| crystal | space group | theory | vt (polycrystal) [km s⁻¹] | Debye characteristic temperature from elastic data [K] |
|---|---|---|---|---|
| Cu₄ZnCdPb₂Te₈ | Amm2 | PET-OMat-S (machine-learned potential) | 1.472 | 156.9 |
| Pd₄In₃GaSn₄ | P4̄3m | PET-OMat-S (machine-learned potential) | 1.395 | 166.6 |
| MnRu3Ga2 | P-3m1 | PBEsol | 3.365 | 473.9 |
| MnIr₈ | I4/mmm | r2SCAN | 3.179 | 434.5 |
| PdCo2NiGe2 | P3m1 | PBEsol | 2.528 | 369.8 |
| CaAgIn₂ | Cmcm | PBEsol | 2.206 | 255.3 |
| SrAsH | P2₁/m | PBEsol | 2.293 | 272.8 |
| Ti₂NbMo₅ | P4/mmm | PET-OMAD-S (machine-learned potential) | 2.267 | 306.0 |
| Ir₂SnPb₃ | Pn3̄m | PBEsol | 1.482 | 174.3 |
| zinc-blende SnGe | - | PET-OMAD-S (machine-learned potential) | 2.134 | 231.7 |
| Ta₃Ag₂Au | C2/m | PET-OMat-S (machine-learned potential) | 1.916 | 246.6 |
| ScInS2 | P63/mmc | PBEsol | 2.773 | 329.9 |
| SrCaNI | R3m | HSE06 | 2.573 | 291.4 |
| Sr2ZnNi3Si4N2 | C222 | PET-OMat-S (machine-learned potential) | 3.208 | 429.8 |
| Cd₂HgMgTe₄ | Pmm2 | PBEsol | 1.513 | 156.2 |
| BGa2As2Sb | P3m1 | PBEsol | 3.068 | 366.3 |